Simulation summary

cubic W2ZrO8 (P213, no. 198) / r2SCAN / EFG Vzz (Zr): 2.80 ×10²¹ V/m² / EFG asymmetry parameter η at the Zr site: 0.00 / magnitude of CQ(Zr): 11.9 MHz / highest-frequency Zr NQR line: 3.58 MHz
Al2Cu3Lu (Cmmm, no. 65) / r2SCAN / λ at the reflectance dip: 480 nm / dip reflectance: 43 %
Ga4Pt3La (P4/mmm, no. 123) / r2SCAN / resistivity–mean free path product along the worst axis: 19.7 ×10⁻¹⁶ Ω m²
MgCaSi (Pnma, no. 62), substitutional Li on the Mg site (LiMg), at the chemical potential limit most favorable to the defect / r2SCAN with HSE06 band edges / defect formation enthalpy with the Fermi energy at midgap: -0.11 eV